vdW-DF2 run on Sn₂GePb (#115) finished: cell volume = 158.8 Å³, number of atoms in the cell = 4
PET-MAD-S 1.6 (machine-learned potential) run on Pb₃CdSeTe₃ (#38) finished: cell volume (Z = 2) = 538.0 Å³
r2SCAN+D3(BJ) run on Be₂H₃BO₅ (#1) finished: cell volume (11 atoms) = 88.78 Å³, volume per atom = 8.071 Å³
r2SCAN run on Hf₄CoNiP₂ (#6) finished: cell volume = 128.6 Å³, number of formula units Z = 1
r2SCAN run on Ag₃MgF₆ (#14) finished: cell volume (20 atoms) = 266.6 Å³
r2SCAN+D3(BJ) run on WTiS₄ (#8) finished: cell volume = 220.3 Å³, number of formula units Z = 2
SOGGA11 run on BaAgZn₆ (#123) finished: cell volume (8 atoms) = 178.9 Å³
MACE-MPA-0 (machine-learned potential) run on In6S7 (P21/m) finished: cell volume = 626.6 Å³, number of formula units Z = 2
MACE-MPA-0+D3(BJ) (machine-learned potential) run on antimony trisulfide (#62) finished: cell volume (Z = 4) = 479.5 Å³
r2SCAN run on ZrRuSi (P4/nmm) finished: cell volume (6 atoms) = 101.9 Å³
LAK run on LaYH6O6 (P-6) finished: cell volume (14 atoms) = 134.5 Å³
r2SCAN run on BaAu₂SnS₄ (#23) finished: cell volume = 428.6 Å³, number of atoms in the cell = 16, volume per atom = 26.79 Å³
r2SCAN run on LaPt₄CuGa₂ (#166) finished: cell volume (hexagonal axes, Z = 3) = 418.6 Å³
PBEsol run on Ca₂PdAgP₂ (#38) finished: cell volume = 238.7 Å³, number of formula units Z = 2
PBEsol run on SrCaPCl (#156) finished: cell volume (Z = 1) = 121.1 Å³, volume per atom = 30.28 Å³
r2SCAN run on B1 potassium iodide finished: cell volume (8 atoms) = 356.8 Å³
PET-OMAD-S (machine-learned potential) run on YSc3InN5 (Cm) finished: cell volume (20 atoms) = 241.3 Å³, volume per atom = 12.07 Å³
PBEsol run on Li3Sb (Fm-3m) finished: cell volume = 273.6 Å³, number of atoms in the cell = 16, volume per atom = 17.10 Å³
MACE-MPA-0+D3(BJ) (machine-learned potential) run on SnZrSi₂O₈ (#156) finished: cell volume (Z = 1) = 270.1 Å³
TM run on In₄P (#164) finished: cell volume (Z = 1) = 120.8 Å³
r2SCAN run on Sc₆TiIn₅ (#65) finished: cell volume = 531.4 Å³, number of atoms in the cell = 24
r2SCAN run on potassium hydrogen disulfate (#14) finished: cell volume = 602.8 Å³, number of formula units Z = 4, volume per atom = 13.70 Å³
MACE-MPA-0 (machine-learned potential) run on Nb₄AsP₃ (#5) finished: cell volume = 256.2 Å³, number of formula units Z = 2
HSE06 run on KRaSeF (#129) finished: cell volume = 233.4 Å³, number of atoms in the cell = 8
HSE06 run on ilmenite-type magnesium metastannate finished: cell volume (hexagonal axes) = 337.6 Å³, number of formula units Z = 6
HSEsol run on Li₂MgSnGeTe₄ (#160) finished: cell volume (hexagonal axes) = 693.9 Å³, number of atoms in the cell = 27
r2SCAN+rVV10 run on SrBi3O4I3 (I4mm) finished: cell volume (Z = 2) = 515.7 Å³
r2SCAN run on Cu₃BiTe₄ (#12) finished: cell volume = 400.2 Å³, number of formula units Z = 2
MS2 run on SnSi₅ (#156) finished: cell volume = 133.3 Å³, number of formula units Z = 1
r2SCAN run on BaCuAl (#198) finished: cell volume (Z = 4) = 319.8 Å³
PBE run on K₂Pd₃Te₄ (#70) finished: cell volume (Z = 8) = 2256 Å³
LDA run on MoSi2-type OsAl₂ finished: cell volume (Z = 2) = 80.94 Å³, volume per atom = 13.49 Å³